First-principles data

| compound | space group | method | result |
|---|---|---|---|
| La12ZrIn3 | P4/mmm, tetragonal | r2SCAN meta-GGA | volume of the conventional unit cell 524.6 Å³; number of formula units Z 1; volume per atom 32.79 Å³ |
| alpha-Bi2O2(SeO3) | - | DFT-LDA | unit cell volume 970.2 Å³; number of atoms in the cell 64; volume per atom 15.16 Å³ |
| VCrSe2 | P-4m2, tetragonal | rVV10 | cell volume V (4 atoms) 78.72 Å³ |
| Y2HfN2 | C2/m, monoclinic | rVV10 | conventional cell volume (10 atoms) 169.7 Å³ |
| Sn3H12GaN | R3m, rhombohedral | PET-MAD-S 1.6+D3(BJ) (machine-learned potential) | unit-cell volume (hexagonal axes) 779.6 Å³; number of atoms in the cell 51; volume per atom 15.29 Å³ |
| Zr2TaSb | P4/mmm, tetragonal | GGA-PBEsol | unit-cell volume (Z = 1) 81.52 Å³; volume per atom 20.38 Å³ |
| Ta3W | Immm, orthorhombic | r2SCAN+D3(BJ)-ATM | unit-cell volume 138.5 Å³; number of atoms in the cell 8 |
| C15 SrPt2 | - | r2SCAN meta-GGA | volume of the conventional unit cell (24 atoms) 478.2 Å³ |